Calculated properties

* GaSb0.756P0.244 [F-43m], random alloy: HSE06 calculated Eg 1.03 eV